Computed values

According to r2SCAN+rVV10, Ti₂AlB₂ (P6₃/mmc) has a volume of the conventional unit cell of 119.5 Å³ and a number of atoms in the cell of 10.

At the r²SCAN level, Mn2VB4 (P1) shows a unit cell volume of 116.3 Å³ and a number of formula units Z of 2.